Computed values

Crystal, Case, Theory, Remark, Result
orthorhombic lutetium molybdate, substitutional Zr impurity at the Lu site (Zr_Lu), r²SCAN with HSE06 band edges, further charges may be stable, charge-state transition level (+1/0) referenced to the VBM 4.67 eV; charge-state transition level (+1/0) under the CBM 0.82 eV
tetragonal MnPt(110) on a cubic La₂Zr₂O₇(110) substrate, -, r²SCAN+rVV10, -, shortest distance across the interface 1.95 angstrom; potential step due to the interface dipole 1.67 eV